Simulation summary

Within DFT-r2SCAN, AuPt$_{4}$Y [F$\bar{4}$3m] is found to have a volume of the unit cell (Z = 4) of 424.8 Å³.

Ga$_{2}$PSb [P4/mmm] was studied in DFT-PBEsol, where its volume of the conventional unit cell (4 atoms) equals 80.29 Å³ and its volume per atom equals 20.07 Å³.

NaMnCrF6 [R3] was studied in DFT-PBE, where its conventional cell volume (hexagonal axes, Z = 3) equals 371.2 Å³.

Within DFT-r2SCAN, Ca6MgNiPt [Immm] is found to have a cell volume of 1068 Å³ and a number of formula units Z of 4.